First-principles data

r2SCAN run on cubic VWCrMn (F-43m) finished: unsigned on-site spin magnetic moment (V, w/ SOC) = 1.10 Bohr magnetons, unsigned on-site spin magnetic moment (W, w/ SOC) = 0.38 Bohr magnetons, unsigned on-site spin magnetic moment (Cr, w/ SOC) = 0.91 Bohr magnetons, unsigned on-site spin magnetic moment (Mn, w/ SOC) = 1.16 Bohr magnetons, total spin magnetic moment with spin-orbit coupling = 0.29 μB per formula unit